Simulation summary

With DFT-r2SCAN, we obtain for NaCl-type scandium monosulfide a cell volume (Z = 4) of 141.2 Å³ and a volume per atom of 17.66 Å³.